Simulation summary

| Compound | Space group | Method | Remark | Result |
|---|---|---|---|---|
| InGaAl₅Sb₇ | R3m, #160 | PET-OMAD-S (machine-learned potential) | - | C44 23.55 GPa; VRH Poisson's ratio 0.267; empirically predicted hardness H_V 4.065 GPa; polycrystalline longitudinal elastic wave velocity v_l 4.257 km s⁻¹; transverse elastic wave velocity in the polycrystal 2.402 km s⁻¹; Debye temperature from elastic constants 256.6 K |
| AgZn2AlO4 | I-42m | SevenNet-0 (machine-learned potential) | - | C44 43.33 GPa; VRH Poisson's ratio 0.377; polycrystalline longitudinal elastic wave velocity v_l 5.498 km s⁻¹; transverse elastic wave velocity in the polycrystal 2.446 km s⁻¹; Debye temperature from elastic constants 351.9 K |
| In₅GaP₅As | P3m1, #156 | GFN1-xTB (tight binding) | - | C44 20.91 GPa; VRH Poisson's ratio 0.342; empirically predicted hardness H_V 3.526 GPa; polycrystalline longitudinal elastic wave velocity v_l 4.569 km s⁻¹; transverse elastic wave velocity in the polycrystal 2.239 km s⁻¹; Debye temperature from elastic constants 252.9 K |
| AcSbOSe₂ | P4/nmm, #129 | SevenNet-l3i5+D3(BJ) (machine-learned potential) | - | C44 5.97 GPa; VRH Poisson's ratio 0.374 |
| Zr2Fe3Ni | R-3m | SevenNet-l3i5 (machine-learned potential) | not the ground state | C44 55.88 GPa; VRH Poisson's ratio 0.305; polycrystalline longitudinal elastic wave velocity v_l 5.210 km s⁻¹; transverse elastic wave velocity in the polycrystal 2.757 km s⁻¹; Debye temperature from elastic constants 377.4 K |
| HfRhIn₅ | P4/mmm, #123 | MACE-MPA-0 (machine-learned potential) | - | C44 38.09 GPa; VRH Poisson's ratio 0.320; polycrystalline longitudinal elastic wave velocity v_l 3.665 km s⁻¹; transverse elastic wave velocity in the polycrystal 1.888 km s⁻¹; Debye temperature from elastic constants 224.3 K |
| half-Heusler ErPdBi | - | r2SCAN | - | C44 45.5 GPa; C66 45.5 GPa |